First-principles data

Within DFT-r2SCAN, Nd2O3 (P-3m1) is found to have a mean Bader charge (Nd) of 2.15 e and a mean Bader charge (O) of -1.43 e.
Zn2SSe (P-4m2) (at 1.5 GPa) was studied in DFT-HSE06, where its calculated band gap equals 2.77 eV.
Within DFT-HSE06, CuRh5S8 (F-43m) is found to have a sizes of the largest moments within atomic spheres (Rh) of 1.05 μB.
Within DFT-HSE06, Ba_{La} in MgLa2Si2 (P4/mbm) (1 in 12) is found to have a density of states within about 0.4 eV of the Fermi level of 0.315 states/eV per atom.
Within r2SCAN+rVV10, Tl3Y3TiS8 (R-3m) is found to have an electrons per atom (filled shells, S 3p) of 4.7 and a band centre from the valence band top (filled shells, S 3p) of -2.69 eV.
Within DFT-r2SCAN, Ca2Pt4SnSb3 (P-4m2) is found to have a permittivity at 633 nm (ε1) of -3.8 and a permittivity at 633 nm (ε2) of 11.
Within r2SCAN+rVV10, CdPaI2F6 (Cmmm) is found to have a reflectance (450 nm) of 33 %, a reflectance (550 nm) of 36 %, a reflectance (633 nm) of 37 % and a reflectance (650 nm) of 37 %.
Mg4CdZnO6 (P2/m) was studied in DFT-PBEsol (remark: without LO-TO splitting), where its top optical phonon equals 605 cm⁻¹.